Computed values

Q: What does HSE06 hybrid DFT give for CaYIrRh3 in R3m (+3.6% shear strain between [0001] and [1-100])?
A: The electronic DOS in a window of about ±0.2 eV centered on the Fermi energy is 0.576 states/eV per atom, the ΔE vs. the undeformed cell is 4.039 meV per atom and the τ_shear is 2.000 GPa.